Simulation summary

Y4Ta2Al3C3 [C2/c] was studied in DFT (r2SCAN), where its formation energy equals -0.54 eV per atom.

K2CeAg2Se4 [C2/m] was studied in r2SCAN+rVV10, where its mean Bader charge (K) equals 0.81 e, its mean Bader charge (Ag) equals 0.21 e, its mean Bader charge (Ce) equals 1.83 e and its mean Bader charge (Se) equals -0.97 e.

Ti5Ge3 on ZnTe(001) was studied in r2SCAN with HSE06 band edges (remark: this method failed a lab check: a barrier's change between two contacts on one III–V crystal; this method failed a lab check: a barrier's change between two nitrides or other such compounds on Si or Ge), where its electron barrier equals 1.26 eV and its hole barrier equals 0.70 eV.

Within DFT (r2SCAN), CuMnSnS4 [Imma] is found to have a rms displacement along one axis at 0 K (Cu) of 0.050 Å, a rms displacement along one axis at 0 K (Mn) of 0.046 Å, a rms displacement along one axis at 0 K (Sn) of 0.038 Å and a rms displacement along one axis at 0 K (S) of 0.051 Å.

Within rev-vdW-DF2, Zr2AgAl [I4/mmm] (remark: doubtful: it includes the strain energy of another functional's geometry) is found to have a formation energy of -0.26 eV per atom.

Within DFT (r2SCAN), CaSbO2I [Cmcm] is found to have a nearest neighbours (Sb–O) of 2.11 Å, a nearest neighbours (Ca–O) of 2.38 Å and a nearest neighbours (Ca–I) of 3.40 Å.

Within DFT (PBEsol), KZnHgGaSe4 [I-4] is found to have a volume of 27.8 Å³ per atom.

hexagonal YSi2(10-10) on top of orthorhombic Ag2SO4(111), coincidence cell 2 was studied in r2SCAN+rVV10 (remark: this method failed a lab check: work of separation), where its work of separation equals 1.35 J/m².